Calculated properties

Within r²SCAN+rVV10, C2/c Cu6Sn5(110) on Pbam Ru5Si3(010) is found to have a work of separation (WoS) of 3.06 J m⁻², a shortest interfacial contact distance of 2.41 Å and a ΔΦ (Cu6Sn5 relative to Ru5Si3) of -0.24 eV.

Within HSEsol, O_{i} (q = 0) in Ni5O8 [R-3m] (periodic cell with 26 atoms) is found to have a total spin moment per cell of 8 μ_B and a largest single-site spin moment (m_max) of 1.750 μ_B.

Within HSE06 hybrid DFT, CaCrLaO6V [Pc] is found to have an ion-clamped dielectric constant of 5.25, an index of refraction of 2.29, a Δn of 0.068, a sub-gap reflectivity R of 0.154 and an αel of 15.8 Å³ per formula unit.

The Y_{Zr}-H_{i} complex in HfO4Zr [Pc] (compositionally ordered alloy) was studied in r2SCAN meta-GGA, where its binding energy for Y_{Zr} (q = 0) + H_{i} (q = +1) → (Y_{Zr}–H_{i}) (q = +1) (positive if bound) equals 0.08 eV, its binding energy for Y_{Zr} (q = -1) + H_{i} (q = +1) → (Y_{Zr}–H_{i}) (q = 0) (positive if bound) equals 0.20 eV and its binding energy for Y_{Zr} (q = -1) + H_{i} (q = -1) → (Y_{Zr}–H_{i}) (q = -2) (positive if bound) equals 0.17 eV.

As2Fe2H2O10Zn [P21/c] was studied in r²SCAN+U, where its maximum integrated spin magnetization within an atomic sphere equals 3.96 μ_B and its energy of the lowest competing magnetic order relative to the lowest altermagnetic order equals -10 meV per magnetic atom.

Within r2SCAN meta-GGA, Ca5Au6In [Immm] is found to have a spectral width of the hyperbolic regime of 0.00 eV and an average interband ε₂ between 800 and 2500 nm of 44.

Within r2SCAN meta-GGA, LiC2HO4·H2O [P1] is found to have a calculated volumetric deformation potential of the energy gap of 0.96 eV and a calculated direct band gap deformation potential ∂Eg,dir/∂ln V of 1.32 eV.

Within PET-OMAD-S (machine-learned potential), PPtRu [F-43m] is found to have an atomic volume of 14 A^3/atom.